Computed values

According to r²SCAN, Rb2CaTiF6 [Fm-3m] has a total spin moment of 2.0 μB per formula unit.

At the PBE level, V3As2Se3 [P-62m] (remark: another spin order may be lower) shows a net magnetic moment of 3.48 μB per formula unit.